Simulation summary

Cs1 O4 Pu1 in No. 127 by DFT (r2SCAN) → volume of the conventional unit cell 229.0 Å³, number of formula units Z 2, volume per atom 19.08 Å³
S3 Se1 W2 in No. 156 by PBE+rVV10L → volume of the conventional unit cell 113.5 Å³, number of atoms in the cell 6
rock-salt PbSe by DFT (PBEsol) → volume of the conventional unit cell 226.7 Å³, number of formula units Z 4
Cu1 Ga1 Ni1 Rh1 in No. 216 by AM05 → volume of the conventional unit cell 194.0 Å³, number of atoms in the cell 16
Cd2 Ga1 In3 O8 in No. 166 by PET-OMAD-S (machine-learned potential) → volume of the conventional unit cell (hexagonal axes, 42 atoms) 557.5 Å³
Be4FePb in F-43m by LAK → volume of the conventional unit cell 263.1 Å³, number of atoms in the cell 24
As1 In3 Sb2 in No. 20 by DFT (LDA) → volume of the conventional unit cell 763.6 Å³, number of formula units Z 4
K1 P2 S6 Sb1 in No. 4 by DFT (r2SCAN) → volume of the conventional unit cell (Z = 2) 513.2 Å³
Ca5 Cu6 O12 in No. 13 by DFT (r2SCAN) → volume of the conventional unit cell (Z = 2) 560.7 Å³
TiAl3-type TlPd₃ in No. 139 by DFT (PBE) → volume of the conventional unit cell 135.8 Å³, number of atoms in the cell 8
O6 Pb2 Sn1 Zr1 in No. 123 by DFT (PBE) → volume of the conventional unit cell 142.6 Å³, number of formula units Z 1, volume per atom 14.26 Å³
Al1 Mg1 O6 Sr1 Ta1 in No. 216 by DFT (PBE) → volume of the conventional unit cell (40 atoms) 465.8 Å³
Bi1 Br6 Li2 Tl1 in No. 148 by PET-OMat-S (machine-learned potential) → volume of the conventional unit cell (hexagonal axes) 1044 Å³, number of formula units Z 3, volume per atom 34.80 Å³
Au3 In2 P5 in No. 160 by DFT (PBEsol) → volume of the conventional unit cell (hexagonal axes, Z = 3) 673.2 Å³, volume per atom 22.44 Å³
Ba6 O1 Sn2 in No. 14 by r2SCAN+rVV10 → volume of the conventional unit cell 700.0 Å³, number of atoms in the cell 18
Co3 Ir4 O12 Sr1 in No. 204 by PBE+U → volume of the conventional unit cell (40 atoms) 440.0 Å³, volume per atom 11.00 Å³
TiRuIrSn in I-4m2 by LAK → volume of the conventional unit cell 128.5 Å³, number of formula units Z 2
NbW2Mo in F-43m by PET-OMAD-S (machine-learned potential) → volume of the conventional unit cell 255.9 Å³, number of atoms in the cell 16, volume per atom 15.99 Å³
Ga1 Mg2 Ti1 in No. 123 by AM05 → volume of the conventional unit cell (Z = 1) 70.37 Å³
Al2 Ga3 In3 P8 in No. 160 by DFT (PBEsol) → volume of the conventional unit cell (hexagonal axes, 48 atoms) 1062 Å³, volume per atom 22.12 Å³
Bi6 Cu3 I1 S10 in No. 62 by DFT (LDA) → volume of the conventional unit cell 1798 Å³, number of atoms in the cell 80
MnCrTcO6 in P42nm by r2SCAN+U → volume of the conventional unit cell (18 atoms) 179.3 Å³, volume per atom 9.960 Å³
N2 Si1 Zn1 in No. 160 by DFT (PBE) → volume of the conventional unit cell (hexagonal axes) 130.0 Å³, number of formula units Z 3
Co2 Ni3 Se8 Zn3 in No. 81 by DFT (r2SCAN) → volume of the conventional unit cell (Z = 1) 340.3 Å³
RuPb2 in I4/mcm by DFT (r2SCAN) → volume of the conventional unit cell 261.7 Å³, number of formula units Z 4
Bi5 Mg7 in No. 12 by r2SCAN+rVV10 → volume of the conventional unit cell 675.8 Å³, number of formula units Z 2
C2 Ti3 in No. 164 by DFT (r2SCAN) → volume of the conventional unit cell 60.36 Å³, number of formula units Z 1
Ag2 Si2 Yb1 in No. 69 by r2SCAN-L → volume of the conventional unit cell 378.5 Å³, number of atoms in the cell 20, volume per atom 18.93 Å³
NaMn2SnF9 in C2/c by PBE+U → volume of the conventional unit cell 727.5 Å³, number of atoms in the cell 52
Ca2 Hg1 Pd9 in No. 123 by DFT (r2SCAN) → volume of the conventional unit cell (Z = 1) 201.1 Å³
Ir3 Nb1 Si4 in No. 146 by MACE-MPA-0 (machine-learned potential) → volume of the conventional unit cell (hexagonal axes) 332.1 Å³, number of formula units Z 3
Ag2 Ge3 La2 Mg2 Si1 in No. 5 by DFT (r2SCAN) → volume of the conventional unit cell 424.5 Å³, number of formula units Z 2